Simulation summary

Task: estimate the r2SCAN result for a (10-14) slab of Y4Ti3GeO14 (R-3m, #166).
Answer: surface energy 1.39 J/m²

Task: estimate the r2SCAN result for a (100) slab of K3AuSn4 (Pmmn, #59) (top layer Sn, then K3AuSn2).
Answer: surface energy 0.28 J/m²

Task: estimate the r2SCAN result for a (01-13) slab of AlTi6O3 (P-3m1, #164) (remark: perhaps lowered by a distortion).
Answer: surface energy 1.67 J/m²

Q: What does r2SCAN give for a (10-10) slab of Hf2GaC (P6_3/mmc, #194) (top layer Ga (out of Hf2Ga), then 2 Hf (out of Hf2Ga) and 2 C)?
A: The surface energy is 1.96 J/m².

Q: What does MACE-MPA-0 (machine-learned potential) give for the (11-20) surface of InGaAl3Sb5 (R3m) (6.6 Å film)?
A: The surface energy is 0.44 J/m².

Task: estimate the r2SCAN result for a (11-21) slab of NaRh6As4 (P-6m2, #187).
Answer: surface energy 1.37 J/m²

Task: estimate the PBEsol result for a (10-10) slab of LuScVMoC4 (P-6m2, #187).
Answer: surface energy 2.27 J/m²

Task: estimate the r2SCAN result for a (031) slab of Mg3Pt5B (Pmc2_1, #26).
Answer: surface energy 1.57 J/m²